Computed values

According to r2SCAN+rVV10, trigonal HfZnB4C16N16 [P-3m1] has a unit cell volume of 567.3 Å³ and a number of atoms in the cell of 38.
At the r2SCAN meta-GGA level, tetragonal SnFe7 [I4/mmm] shows a conventional cell volume (16 atoms) of 204.3 Å³.
According to r2SCAN+D3(BJ), Ir2CuZn3 [P2/m] has a unit cell volume (6 atoms) of 78.18 Å³.
At the PBE+D3(BJ) level, merenskyite (palladium ditelluride) shows a cell volume (Z = 1) of 71.48 Å³.
At the HSE06+D3 level, K2Mg(CO3)2 [R-3m] shows a conventional cell volume (hexagonal axes, Z = 3) of 386.8 Å³.
According to r2SCAN+U+rVV10, KMnCl3 [P63/mmc] has a unit-cell volume (Z = 2) of 253.4 Å³.
At the r2SCAN meta-GGA level, n = 3 Ruddlesden–Popper Ti3Sr4O10 shows a unit cell volume (Z = 2) of 431.3 Å³ and a volume per atom of 12.68 Å³.
According to DFT (PBE), hexagonal PtPdNi6 [P-6m2] has a unit-cell volume of 97.28 Å³ and a number of formula units Z of 1.
According to DFT (PBEsol), orthorhombic chromium monoboride has a cell volume V of 65.07 Å³ and a number of atoms in the cell of 8.
According to DFT (PBE), monoclinic AlGaIn4P6 [Cm] has a cell volume V of 586.7 Å³ and a number of atoms in the cell of 24.
At the r2SCAN+rVV10 level, CsAgCeBr6 [P-31c] shows a cell volume V (18 atoms) of 723.6 Å³.
According to r2SCAN meta-GGA, MnInAs [P4/nmm] has a volume of the unit cell (Z = 2) of 142.3 Å³.